First-principles data

Calculations on hexagonal TaAl (space group P-6m2, No. 187) with PBE yield a volume of the unit cell (2 atoms) of 34.58 Å³.
With r2SCAN, we obtain for cubic In3GaF6 (space group Fm-3m, No. 225) a volume of the unit cell of 705.2 Å³ and a number of formula units Z of 4.
With PBEsol, we obtain for Lu2SSe2 (space group Immm) a volume of the unit cell of 250.5 Å³, a number of formula units Z of 2 and a volume per atom of 25.05 Å³.
Calculations on triclinic Ba9Ni (space group P1, No. 1) with PBEsol yield a volume of the unit cell (20 atoms) of 1062 Å³.